compound, symmetry, theory, result
rhombohedral KTlSr2Br6, R3, DFT-PBEsol, cell volume (hexagonal axes) 1129 Å³; number of formula units Z 3
orthorhombic LaNiMnGe2, F222, MACE-MPA-0 (machine-learned potential), unit cell volume 369.9 Å³; number of atoms in the cell 20
rhombohedral Ge9C, R3m, r2SCAN+rVV10, volume of the conventional unit cell (hexagonal axes) 614.9 Å³; number of formula units Z 3
CsCl-type YMg, -, DFT-PBEsol, volume of the conventional unit cell (2 atoms) 53.04 Å³